Calculated properties

[r²SCAN+U] Ni8Rh15ZrO32 (P1, No. 1) (remark: the magnetic order is undecided): total magnetic moment = 15.00 μB per formula unit
[PBEsol] MgMnSSe (R3m) (remark: not the ground state): net magnetic moment = 5.00 μB/formula unit
[r2SCAN] Cu18Au6InTe (Amm2): total spin moment per formula unit = 0.00 μB
[r²SCAN+rVV10] OsSbTe (P21/c, No. 14): magnetic moment per formula unit = 0.00 μB
[PBE] EuBi2O4Br (P4/mmm) (remark: other calculations of this phase find no net moment): magnetic moment per formula unit = 6.0 μB
[HSE06] Y3NbO7 (C2221, No. 20): total spin moment = 0.00 μB/formula unit
[PBE] Sr2SmIn (Fm-3m, No. 225) (remark: another spin order may be lower): net moment = 6.71 μB/formula unit
[r²SCAN+U] AlTiB2O6 (C2/c, No. 15) (remark: the magnetic order is undecided): magnetic moment = 1.0 μB/formula unit
[r²SCAN+rVV10] Cs3Mo2Br9 (R3m, No. 160): total magnetic moment = 0.00 μB/formula unit
[PBE0] Zn4TiSnO8 (Pmc21): total magnetic moment per formula unit = 0.00 μB
[N12] CoPt5Ni2 (I4/mmm, No. 139) (remark: another spin order may be lower): total spin moment = 4.39 μB/formula unit
[PBEsol] Sr2CeIrO6 (P21/c): total spin moment = 0.65 μB per formula unit
[r2SCAN] Mg4CdIn (Amm2, No. 38): total spin moment = 0.00 μB per formula unit
[vdW-DF2] YTiO3 (P63/mmc, No. 194): net moment per formula unit = 0.22 μB
[PBEsol] MgCr2O5 (Cmcm) (remark: another spin order may be lower): net magnetic moment = 4.0 μB per formula unit
[r2SCAN] purple plague (gold dialuminide): net moment = 0.00 μB/formula unit
[LDA] MnFeCo6 (P4/mmm, No. 123): magnetic moment per formula unit = 4.49 μB
[r²SCAN+U] YCuCdAs2 (P3m1): total spin moment per formula unit = 0.00 μB
[r2SCAN] Sc2Co5B4 (Fmmm): magnetic moment = 0.00 μB/formula unit
[r2SCAN] Ca2CO4 (Pnma, No. 62): total spin moment = 0.00 μB per formula unit
[HSE06] Ir3Co4 (R3m, No. 160) (remark: another spin order may be lower): total spin moment = 8.62 μB per formula unit
[PBE] La2Mn2GaGe3 (I-4m2): magnetic moment = 0.00 μB per formula unit
[N12] Mn2SiGe (P21, No. 4): net magnetic moment = 1.93 μB per formula unit
[r2SCAN] LiNiSn (Pmmn, No. 59): net magnetic moment = 0.00 μB per formula unit